[r2SCAN+rVV10] CsGeI3 (C2/m): EFG Vzz (Cs) = 2.52 ×10²¹ V/m², Cs-site field-gradient asymmetry parameter = 0.01, magnitude of the Cs quadrupole coupling constant = 0.209 MHz, position of the highest-frequency peak in the cesium NQR spectrum = 0.045 MHz
[r2SCAN+U+rVV10] CsKFe2I8 (C2/m): EFG Vzz (Cs) = -5.78 ×10²¹ V/m², Cs-site field-gradient asymmetry parameter = 0.04, magnitude of the Cs quadrupole coupling constant = 0.479 MHz, position of the highest-frequency peak in the cesium NQR spectrum = 0.103 MHz, EFG Vzz (K) = 1.69 ×10²¹ V/m², K-site field-gradient asymmetry parameter = 0.75
[r2SCAN+rVV10] PdAcI (R-3m): EFG Vzz (Ac) = -5.86 ×10²¹ V/m², Ac-site field-gradient asymmetry parameter = 0.00, EFG Vzz (I) = 0.29 ×10²¹ V/m², I-site field-gradient asymmetry parameter = 0.00, magnitude of the I quadrupole coupling constant = 4.87 MHz, position of the highest-frequency peak in the iodine NQR spectrum = 1.46 MHz
[r²SCAN] Ca2CN2F2 (P-3m1): EFG Vzz (N) = 1.53 ×10²¹ V/m², N-site field-gradient asymmetry parameter = 0.00, magnitude of the N quadrupole coupling constant = 0.754 MHz, position of the highest-frequency peak in the nitrogen NQR spectrum = 0.565 MHz, EFG Vzz (F) = -0.51 ×10²¹ V/m², F-site field-gradient asymmetry parameter = 0.00
[r²SCAN] Rb2IF5 (P-1): EFG Vzz (Rb) = 2.37 ×10²¹ V/m², Rb-site field-gradient asymmetry parameter = 0.13, magnitude of the Rb quadrupole coupling constant = 7.66 MHz, position of the highest-frequency peak in the rubidium NQR spectrum = 3.84 MHz, EFG Vzz (I) = -224 ×10²¹ V/m², I-site field-gradient asymmetry parameter = 0.02
[r²SCAN] AuPt9Rh2 (P4/mmm): EFG Vzz (Rh) = -0.45 ×10²¹ V/m², Rh-site field-gradient asymmetry parameter = 0.00
[r²SCAN] Nd3Si2O8Cl (Pnma): EFG Vzz (Si) = 2.46 ×10²¹ V/m², Si-site field-gradient asymmetry parameter = 0.89, EFG Vzz (Cl) = -4.98 ×10²¹ V/m², Cl-site field-gradient asymmetry parameter = 0.80, magnitude of the Cl quadrupole coupling constant = 9.83 MHz, position of the highest-frequency peak in the chlorine NQR spectrum = 5.41 MHz
[r2SCAN+U+rVV10] AmCuBr6 (C2/m): EFG Vzz (Cu) = -10.1 ×10²¹ V/m², Cu-site field-gradient asymmetry parameter = 0.06, magnitude of the Cu quadrupole coupling constant = 53.6 MHz, position of the highest-frequency peak in the copper NQR spectrum = 26.8 MHz
[r2SCAN+rVV10] Sn5GeCl12 (C2/m): EFG Vzz (Ge) = 1.91 ×10²¹ V/m², Ge-site field-gradient asymmetry parameter = 0.02, magnitude of the Ge quadrupole coupling constant = 9.03 MHz, position of the highest-frequency peak in the germanium NQR spectrum = 1.51 MHz
[r²SCAN] EuGeB2O6 (R-3): EFG Vzz (Eu) = -14.3 ×10²¹ V/m², Eu-site field-gradient asymmetry parameter = 0.00, magnitude of the Eu quadrupole coupling constant = 311 MHz, position of the highest-frequency peak in the europium NQR spectrum = 93.4 MHz, EFG Vzz (Ge) = 0.73 ×10²¹ V/m², Ge-site field-gradient asymmetry parameter = 0.00
[r²SCAN] AlTa3C (Cmcm): EFG Vzz (Al) = 1.80 ×10²¹ V/m², Al-site field-gradient asymmetry parameter = 0.89, magnitude of the Al quadrupole coupling constant = 6.37 MHz, position of the highest-frequency peak in the aluminum NQR spectrum = 1.71 MHz, EFG Vzz (C) = -0.40 ×10²¹ V/m², C-site field-gradient asymmetry parameter = 0.51
[r²SCAN] Cr2ScB2 (I4/mmm): EFG Vzz (Sc) = -2.18 ×10²¹ V/m², Sc-site field-gradient asymmetry parameter = 0.00, magnitude of the Sc quadrupole coupling constant = 11.6 MHz, position of the highest-frequency peak in the scandium NQR spectrum = 2.48 MHz, EFG Vzz (Cr) = -2.38 ×10²¹ V/m², Cr-site field-gradient asymmetry parameter = 0.00